Calculated properties

Within HSE06 hybrid DFT, BaLa2MnS5(101) surface (I4/mcm) (top layer La, then S, from the bulk band edges) is found to have a surface ionization energy of 4.60 eV.
FePt2Pd6 (C2/m) (+1.5% shear strain between [001] and [010]) was studied in EAM (force field), where its energy relative to the unstrained cell equals 0.880 meV/atom and its shear stress equals 1.308 GPa.
Within r2SCAN meta-GGA, CrNi2Ga2 (Cmmm) (remark: the magnetic order is undecided) is found to have a magnetic moment of 0.06 μB per atom.
Mg on Al's site in CaAl4S7 (Pmn21) (site 4b at 0.25 0.84 0.73, in the growth that favours it most) was studied in r2SCAN with HSE06 band edges, where its formation energy with Fermi level in mid gap equals 0.55 eV.
Within r2SCAN + SOC, negative charge carriers (e⁻) in TiFeCoGa (F-43m) (remark: The undoped crystal's own electrons and holes change the coefficient by 10 μV/K or more up to 10²⁰ per cm³ at 300 K, up to 10²¹ at 600 K and up to 10²¹ at 900 K, and the second set's often at heavier doping and lower temperature too. Those values, of which some even have their sign reversed, hang on the gap, and on giving electrons and holes the same relaxation time. HSE06 gives these bands a gap of 1.01 eV) is found to have a Seebeck coefficient at 300 K (doping 1e+18 per cm³) of 30 μV/K, a Seebeck coefficient at 300 K (doping 1e+19 per cm³) of -40 μV/K, a Seebeck coefficient at 300 K (doping 1e+20 per cm³) of -264 μV/K and a Seebeck coefficient at 300 K (doping 1e+21 per cm³) of -121 μV/K.
zincblende GeSi (temperature: 300, mass of: Si, mass: 72.6) was studied in Boltzmann equation in r2SCAN, with Si's mass set to 72.6, where its mean lattice thermal conductivity at 300 K by the Boltzmann equation in r2SCAN, with one element's mass changed equals 79.25 W/(m K), its lattice thermal conductivity in its best direction at 300 K by the Boltzmann equation in r2SCAN, with one element's mass changed equals 79.25 W/(m K), its lattice thermal conductivity in its worst direction at 300 K by the Boltzmann equation in r2SCAN, with one element's mass changed equals 79.25 W/(m K), its ratio of the best direction's lattice thermal conductivity to the worst's at 300 K by the Boltzmann equation in r2SCAN, with one element's mass changed equals 1.00, its mean lattice thermal conductivity with one isotope of each element at 300 K by the Boltzmann equation in r2SCAN, with one element's mass changed equals 88.16 W/(m K) and its mean width of the phonons, as a share of their frequency, at 300 K by the Boltzmann equation in r2SCAN, with one element's mass changed equals 0.30 %.
BaYAgO3 (P2_1/m) (for T = 300 K) was studied in r2SCAN meta-GGA, where its frequency below which heat is carried in 100 nm grains (50%) equals 59 cm-1 and its frequency below which heat is carried in 100 nm grains (90%) equals 214 cm-1.
Li2TeBr6 (P-31m) was studied in HSE06 hybrid DFT, where its calculated least direct gap equals 2.89 eV, its calculated band gap with spin-orbit coupling equals 2.51 eV and its calculated least direct gap with spin-orbit coupling equals 2.51 eV.
Within PET-MAD-S 1.6 (machine-learned potential), Tl2ZnF4 (I4/mmm) (-1% biaxial strain in the (001) plane) is found to have a volume of 16.5 Å³ per atom.
Within r2SCAN meta-GGA, SrMg3(CO3)4 (R32) is found to have an elastic constant (C11) of 212 GPa, an elastic constant (C12) of 101 GPa, an elastic constant (C13) of 61.8 GPa, an elastic constant (C33) of 124 GPa, an elastic constant (C44) of 38.1 GPa and an elastic constant (C14) of 21.4 GPa.
Within sX-LDA, La2SbSe (Fd-3m) is found to have a density of states within about 0.4 eV of the Fermi level of 0.372 states/eV per atom.
M'-LuTaO4 (P2/c) was studied in r2SCANh, where its magnetic moment equals 0.00 μB per atom.
Ba2La2Cu2Ti2O11 (P4/mmm) was studied in HSE06 hybrid DFT, where its calculated least direct gap equals 3.28 eV.
Within r2SCAN+rVV10, Sr7Bi3N2 (Cmmm) is found to have a states at the Fermi level of 0.50 per eV per atom.
Fe2OF3 (Imma) was studied in r2SCAN+U, where its energy above hull equals 43 meV/atom and its density equals 4.41 g/cm³.
Within r2SCAN with HSE06 band edges, a film of Cr on ZnS(110) (remark: this method failed a lab check: a barrier's change between two contacts on one III–V crystal; this method failed a lab check: a barrier's change between two nitrides or other such compounds on Si or Ge) is found to have an electron barrier of 1.30 eV and a hole barrier of 2.05 eV.
Within DFT (PBEsol), SnPbMg2SeTe3 (Pm) is found to have a shear modulus (Hill average) of 11.02 GPa, a Young's modulus (Hill average) of 29.89 GPa, a Poisson's ratio (Hill average) of 0.356, a longitudinal speed of sound in a polycrystal of 3.033 km/s and a transverse speed of sound in a polycrystal of 1.434 km/s.
Within HSE06 hybrid DFT, a neutral O monovacancy (site 2 of 4) in HfVSi2O7 (C2) (33-site supercell) is found to have a calculated widest gap near the Fermi level of 3.236 eV, a calculated gap between filled and empty levels of 3.236 eV, a net spin moment of the cell of 9 μB and a largest spin moment on one atom of 2.441 μB.
Within r2SCAN+rVV10, Na3Pr2NdSe6 (C2/m) (remark: 4f levels left out) is found to have an energy above hull of 0.0 meV/atom and a density of 4.93 g/cm³.
Within r2SCAN meta-GGA, AgTaWO6 (R3) is found to have a strongest Raman line of 209 cm-1, a strongest Raman line percent of area of 23, a strongest Raman line efficiency of 4500 ×10⁻⁹ per cm per sr, a total Raman efficiency of 19000 ×10⁻⁹ per cm per sr and a mean electronic permittivity of 5.71.
LaAu2InGa (P4/nmm) was studied in r2SCAN meta-GGA, where its width of hyperbolic range equals 0.00 eV and its mean interband ε2 from 800 to 2500 nm equals 35.
Within r2SCAN meta-GGA, FrS2AtO8 (C2/m) is found to have an electron mass (along b) of 0.34 m_e, an electron mass (at 13° from the normal to the ab plane) of 4.1 m_e and an electron mass (at 13° from a) of 12 m_e.
Ba2LaTaO6 (C2/m) was studied in r2SCAN0, where its calculated band gap equals 6.24 eV.
WRuIr6 (P4/mmm) was studied in r2SCAN meta-GGA, where its nearest neighbours (Ir–Ir) equals 2.72 Å, its nearest neighbours (Ru–Ir) equals 2.72 Å and its nearest neighbours (W–Ir) equals 2.72 Å.
Within HSE06 hybrid DFT, Sc3AgAl2 (P4/mmm) is found to have a shear modulus (Hill average) of 41.07 GPa, a Young's modulus (Hill average) of 105.5 GPa, an elastic constant C11 of 121.1 GPa, an elastic constant C12 of 48.79 GPa, an elastic constant C13 of 75.49 GPa and an elastic constant C33 of 92.29 GPa.
Co2Cu5Ni5 (C2/m) was studied in r2SCAN meta-GGA, where its spin polarisation near the Fermi level equals -60.23 % and its largest spin moment on one atom equals 2.044 μB.
Within HSE06 hybrid DFT, a pair made of N replacing O and Sn replacing In in InGaZnO4 (indium gallium zinc oxide) (P2/m) (atomically ordered alloy) (remark: N_O–Sn_In(+5) may not be converged; N_O(+4) may not be converged) is found to have a binding energy (positive if they attract) (N_O(+4) + Sn_In(+1) → N_O–Sn_In(+5)) of -1.28 eV.
Mn3SiN (Cmcm) was studied in r2SCAN meta-GGA, where its formation energy equals -0.44 eV per atom.
LiCaAs(210) surface (Pnma) was studied in r2SCAN meta-GGA, where its surface energy equals 0.79 J/m².
SrCaPdO3 (Imm2) was studied in r2SCAN meta-GGA, where its nearest neighbours (Pd–O) equals 1.99 Å, its nearest neighbours (Ca–O) equals 2.33 Å and its nearest neighbours (Sr–O) equals 2.40 Å.
Within r2SCAN+rVV10, K2CaHgBr6 (R3) is found to have a calculated least direct gap with spin-orbit coupling of 2.73 eV.
Within r2SCAN meta-GGA, a statistically disordered mixed crystal of TixZr1−xB2 (x = 0.75) (P6/mmm) is found to have a mean nearest neighbour distances (Ti–B) of 2.42 Å and a mean nearest neighbour distances (Zr–B) of 2.45 Å.